We ran DFT (r2SCAN) on Sr₂ZrSe₄ (space group #194) and found that its net magnetic moment is 0.00 μB per atom. We ran DFT (r2SCAN) on TiPt5Sb (space group P4/mmm) and found that its reflectance (450 nm) is 64 %, its reflectance (550 nm) is 66 %, its reflectance (633 nm) is 62 % and its reflectance (650 nm) is 61 %. We ran DFT-PBEsol on InAlS2 (space group C2/c) (on the lattice of InAlSe2) and found that its lowest optical phonon at the zone centre (negative if imaginary) is 27.40 cm⁻¹. When CuRhAsO₆ (space group #9) is calculated with r²SCAN+U, the field gradient Vzz (As) is 2.74 ×10²¹ V/m², the field gradient's asymmetry (As) is 0.26, the quadrupole coupling size (As) is 20.6 MHz and the highest NQR line (As) is 10.4 MHz. When a neutral Se vacancy in Cd₄SSeTe₂ (space group #115) (vs. pure elements, 32 atoms/cell) is calculated with DFT (r2SCAN), the formation energy is 2.89 eV. When CsCr₃V₂Se₈ (space group #12) is calculated with DFT (r2SCAN), the volume is 22.1 Å³ per atom. We ran PBEsol, with the gap widened to HSE06's on Cu2ZnHfTe4 (space group P-42m) (carriers: holes) and found that its electronic permittivity with the gap widened to HSE06's is 7.8 and its static permittivity with the gap widened to HSE06's is 8.6. We ran rVV10 on NiO₂ (space group #186) (+0.75% biaxial strain parallel to (0001)) (remark: doubtful: it relaxed to a cell whose proportions differ from the given one's by over 8%; without LO-TO splitting) and found that its highest zone-center phonon frequency is 621 cm⁻¹.